Calculated properties

Q: What does DFT (PBEsol) give for orthorhombic Bi3Y4Sb in #65?
A: The formation energy from the elements is -1.02 eV per atom.

Task: estimate the HSE06+SOC result for hole carriers in α-zinc thioaluminate.
Answer: largest ratio of power factor to scattering time at room temperature 45 ×10¹⁰ W/(m K² s), largest ratio of power factor to scattering time at 600 K 79 ×10¹⁰ W/(m K² s) and largest ratio of power factor to scattering time at 900 K 100 ×10¹⁰ W/(m K² s)

Q: What does r2SCAN+rVV10 give for hexagonal Ta3Bi2Se6 in #193?
A: The mean Bader basin volume V_Bader of Bi is 38.8 Å³, the mean Bader basin volume V_Bader of Ta is 14.1 Å³ and the mean Bader basin volume V_Bader of Se is 26.0 Å³.

Task: estimate the DD-RSH-CAM result for Cd on B's site in h-BN in P63/mmc.
Answer: ZPL energy for electron capture by the 0 charge state 3.59 eV, E_rel (e⁻ capture at q = 0) 0.65 eV, mean phonon energy ħω for electron capture at q = 0 135 meV, classical activation energy for non-radiative electron capture by a centre of charge 0 3.32 eV, luminescence peak if a centre of charge 0 captures an electron radiatively 2.94 eV and free-to-bound emission linewidth at room temperature (electron capture in charge state 0) 0.70 eV

Q: What does HSE06+SOC give for the interface of InxGa1−xAs (x = 0.4375) with GaAs1−xSbx (x = 0.4375), coherently strained to (110)-oriented InP?
A: The conduction band offset (GaAs0.5625Sb0.4375 relative to In0.4375Ga0.5625As) is 0.392 eV, the valence band offset (In0.4375Ga0.5625As relative to GaAs0.5625Sb0.4375) is -0.341 eV, the theoretical bandgap of In0.4375Ga0.5625As is 0.601 eV and the theoretical bandgap of GaAs0.5625Sb0.4375 is 0.653 eV.

Task: estimate the DFT-LDA result for tetragonal Cd2ZnFe3 in #123.
Answer: orbital part of the moment on the most strongly magnetic element 0.073 Bohr magnetons, ν_VRH 0.324, longitudinal sound speed in the polycrystalline material 4.985 km/s, polycrystalline transverse sound velocity 2.546 km/s and elastic-constant Debye temperature T_D 356.4 K

Q: What does r2SCAN+rVV10 give for orthorhombic IOF3 (iodosyl trifluoride) in #19?
A: The mean Bader basin volume V_Bader of I is 13.5 Å³, the mean Bader basin volume V_Bader of O is 14.7 Å³ and the mean Bader basin volume V_Bader of F is 15.2 Å³.

Q: What does r2SCAN+rVV10 with HSE06 band edges give for a BaZnF4 (010)/Cu2O (110) junction?
A: The valence band offset (BaZnF4 relative to Cu2O) is -4.38 eV and the conduction band offset (BaZnF4 relative to Cu2O) is 0.835 eV.

Task: estimate the r2SCANh result for triclinic NbTi7InSi15O48 in #1.
Answer: magnetization M 0.00 μB per atom

Q: What does r2SCAN+SOC give for orthorhombic Hg2MgSe3 in #44 (remark: The undoped crystal's own electrons and holes change the coefficient by 10 μV/K or more up to 10¹⁸ per cm³ at 600 K and up to 10¹⁹ at 900 K, and the second set's often at heavier doping and lower temperature too. Those values, of which some even have their sign reversed, hang on the gap, and on giving electrons and holes the same relaxation time. r2SCAN usually makes a gap too narrow. HSE06 gives these bands a gap of 0.88 eV)?
A: The Seebeck coefficient along a at zero doping and T = 300 K is -504 μV K⁻¹, the Seebeck coefficient along a at zero doping and T = 600 K is -261 μV K⁻¹, the Seebeck coefficient along a at zero doping and T = 900 K is -169 μV K⁻¹, the undoped thermopower at room temperature with ∇T along b is -721 μV K⁻¹, the undoped thermopower at 600 K with ∇T along b is -352 μV K⁻¹ and the undoped thermopower at 900 K with ∇T along b is -233 μV K⁻¹.

Task: estimate the hybrid DFT (HSE06) result for monoclinic VNbTi2O8 in #10 (+1.5% isotropic strain within the (001) plane).
Answer: maximum atom-resolved spin moment 1.823 Bohr magnetons

Q: What does DFT (r2SCAN) give for 6H-AlCaSi in #194?
A: The V/N is 22.3 Å³ per atom.

Q: What does r2SCAN+U shifted to the HSE06 gap give for cubic MoKRb2F6 in #225?
A: The direct absorption edge (α = 10 μm⁻¹) is 8.08 eV, the α_dir(589 nm) is 0.00 per μm and the ideal solar conversion efficiency of a 0.5 micron thick PV cell without phonon-assisted absorption is 0.0 %.

Q: What does DFT (r2SCAN) give for Y3PtZn3 in Imm2?
A: The density of states at the Fermi level is 0.75 per eV per atom.

Task: estimate the DFT (r2SCAN) result for monoclinic Mn2WV6 in #12.
Answer: Im ε_inter at ħω = 3 eV 24 and Im ε_inter at ħω = 5 eV 12

Task: estimate the DFT (r2SCAN) result for tetragonal PdO in P42/mmc.
Answer: one-dimensional r.m.s. amplitude of vibration of palladium atoms at 298 K 0.067 Å and one-dimensional r.m.s. amplitude of vibration of oxygen atoms at 298 K 0.075 Å

Task: estimate the r2SCAN+rVV10 with HSE06 band edges result for P42/mnm RuO2(101) on R-3m Ba2NF(10-14) (remark: this method failed a lab check: a barrier's change between two metals on one substrate).
Answer: Schottky barrier height for electrons 0.906 eV and Schottky barrier height for holes 0.932 eV

Task: estimate the DFT (r2SCAN) result for stannite copper zinc germanium selenide in #121.
Answer: direction-averaged coefficient of linear thermal expansion (CLTE) at room temperature 10.1 10⁻⁶/K, average linear thermal expansion coefficient between 300 and 1000 K 10.7 10⁻⁶/K, fully quasi-harmonic thermal expansion coefficient at room temperature 10.7 10⁻⁶/K, electronic component α_e of the coefficient of thermal expansion 0.1 10⁻⁶/K, mode-averaged Grüneisen parameter ⟨γ⟩ at room temperature 1.12 and isochoric temperature derivative of pressure at room temperature 2.0 MPa/K

Task: estimate the r2SCAN+SOC result for n-type conduction in monoclinic CuBiO2 in #12 (remark: The undoped crystal's own electrons and holes change the coefficient by 10 μV/K or more up to 10¹⁸ per cm³ at 900 K, and the second set's often at heavier doping and lower temperature too. Those values hang on the gap, and on giving electrons and holes the same relaxation time. r2SCAN usually makes a gap too narrow. HSE06 gives these bands a gap of 1.86 eV).
Answer: largest ratio of power factor to scattering time at room temperature 2.7 ×10¹⁰ W/(m K² s), largest ratio of power factor to scattering time at 600 K 7.3 ×10¹⁰ W/(m K² s) and largest ratio of power factor to scattering time at 900 K 13 ×10¹⁰ W/(m K² s)

Task: estimate the MACE-MPA-0 (machine-learned potential) result for trigonal Ga4N2AsSb in #156.
Answer: formation energy from the elements -0.11 eV per atom

Task: estimate the DFT (PBEsol) result for tetragonal CoCuRbTe2 in #119 (at the lattice parameters of RbCuMnTe2).
Answer: density of states N(E) averaged over approximately E_F ± 0.2 eV 0.930 states/eV per atom, near-E_F spin polarization -51.11 % and maximum atom-resolved spin moment 1.648 Bohr magnetons

Q: What does r2SCAN+rVV10 give for triclinic C11H17ClPd in #2?
A: The conduction-band density-of-states effective mass is 7.0 m₀, the CB effective density of states at room temperature is 4.7e+20 cm^-3, the energy of the next conduction band above the lowest one is 0.06 eV, the DOS effective mass m*_DOS (holes) is 18 m₀, the valence-band effective DOS at room temperature is 1.9e+21 cm^-3 and the energy spacing of the two uppermost valence bands is 0.20 eV.

Q: What does r2SCAN+U+rVV10 give for tetragonal Fe2Sr3O5Br2 in #139 (calculated at 300 K)?
A: The κ_ph is 3.1 W m⁻¹ K⁻¹, the lattice contribution to thermal conductivity in the isotopically pure limit is 3.1 W m⁻¹ K⁻¹, the phonon thermal conductivity for a grain size of 100 nm is 2.5 W m⁻¹ K⁻¹, the phonon thermal diffusivity D_ph is 1.4 mm²/s, the volumetric specific heat at constant volume is 2.16 MJ/(m³ K) and the anharmonic linewidth/frequency (heat-capacity-weighted, %) is 3.6.

Task: estimate the DFT (r2SCAN) result for tetragonal In2Ag2Sr in #139.
Answer: density of states at the Fermi level 0.43 per eV per atom

Task: estimate the DFT (r2SCAN) result for orthorhombic AlZnAuTi in #47.
Answer: mean Bader charge on titanium atoms 1.26 e, mean Bader charge on gold atoms -1.83 e, mean Bader charge on zinc atoms -0.22 e and mean Bader charge on aluminum atoms 0.79 e

Task: estimate the DFT (r2SCAN) result for cubic NbCrCa2O6 in #225.
Answer: mean Cr spin moment together with the spin it induces in its surroundings 2.94 Bohr magnetons

Q: What does DFT (r2SCAN) give for orthorhombic In2AuAg3 in #65?
A: The 5p-projected electron count per In site in the occupied bands is 2.4 and the barycentre of the filled part of the In 5p band referenced to the Fermi energy is -3.67 eV.

Task: estimate the r2SCAN+U shifted to the HSE06 gap result for monoclinic VY3Na4O8 in #12.
Answer: n_∞ 1.82, optical dielectric constant 3.29, refractive index at a wavelength of 589 nm 1.84, optical anisotropy Δn in the long-wavelength limit 0.112, optical anisotropy Δn (589 nm) 0.122 and V-number 40

Task: estimate the DFT (r2SCAN) result for monoclinic Y6PSe2S3 in #12.
Answer: modulus of rigidity 50.0 GPa, Young's modulus (Y) 127 GPa, Poisson ratio (ν) 0.26, ρ 5.07 g/cm3, modulus of hydrostatic compression 89.6 GPa and universal elastic anisotropy index 1.4

Q: What does DFT (r2SCAN) give for AlB2-type holmium diboride?
A: The reflectivity at 450 nm is 29 %, the reflectivity at 550 nm is 34 %, the reflectivity at 633 nm is 36 % and the reflectivity at 650 nm is 36 %.

Q: What does DFT (r2SCAN) give for a (0001) slab of hexagonal Ru3LaSi2 in #191 (terminated by half a layer of Ru, with LaSi2 beneath)?
A: The work function is 3.76 eV.

Task: estimate the M11-L result for RbLiHgF6 in P312 (on the lattice of KLiHgF6).
Answer: density of states N(E) averaged over approximately E_F ± 0.2 eV 1.071 states/eV per atom